Computed values

## Fe2Co3NiPd2 in P-1
MACE-MPA-0 (machine-learned potential) results
unit-cell volume (8 atoms): 100.7 Å³
volume per atom: 12.58 Å³

## Sn3Ge3Si4 in Imm2
PBEsol results
conventional cell volume: 505.1 Å³
number of formula units Z: 2
volume per atom: 25.25 Å³

## WTiB2 in Amm2
HSE06 results
unit cell volume (Z = 2): 81.12 Å³
volume per atom: 10.14 Å³

## TaSi4C5 in R3m
PET-OMat-S (machine-learned potential) results
volume of the unit cell (hexagonal axes, Z = 3): 336.9 Å³

## SnSi2O6 in C2
PBE results
unit-cell volume (Z = 2): 252.2 Å³

## RuMg6Tb in P4mm
r2SCAN results
conventional cell volume: 346.7 Å³
number of formula units Z: 2

## Cs4Pb2Cl4IBr3 in Amm2
optB88-vdW results
cell volume V: 1130 Å³
number of formula units Z: 2
volume per atom: 40.35 Å³

## Ag2PtF6 in R-3
r2SCAN+rVV10 results
conventional cell volume (hexagonal axes): 365.9 Å³
number of atoms in the cell: 27

## NbYN2 in R-3m
HSE12s+SOC results
cell volume (hexagonal axes, 12 atoms): 143.8 Å³

## NiHfSi2 in Pmn2_1
PBEsol results
cell volume (8 atoms): 110.3 Å³

## MgS2O7 (magnesium pyrosulfate) in P-1
HSE06 results
unit cell volume (Z = 2): 275.2 Å³
volume per atom: 13.76 Å³

## Au2O3 (gold(III) oxide) in Fdd2
PET-OMAD-S (machine-learned potential) results
conventional cell volume: 520.3 Å³
number of formula units Z: 8
volume per atom: 13.01 Å³